rhombohedral BaNi2(AsO4)2 [R-3] / r2SCAN+U / magnetic moment per formula unit 0.00 μB
orthorhombic barium cobalt silicide (BaCo2Si) [Pmmn] / optPBE-vdW (remark: another spin order may be lower) / magnetic moment per formula unit 1.66 μB
trigonal Sn3TeS5 [P31m] / r2SCAN+rVV10 / magnetic moment per formula unit 0.00 μB
monoclinic calcium lead iridium oxide (Ca2PbIrO6) [P2_1] / r²SCAN / magnetic moment per formula unit 0.00 μB